Simulation summary

At the PBEsol level, tetragonal FePt₂Ni (space group P4/mmm, #123) (remark: doubtful: the cell and its end members may not have kept one structure) shows a mixing energy relative to Ni₃Fe and Pt₃Fe in the Pm3̄m structure of -44.00 meV atom⁻¹.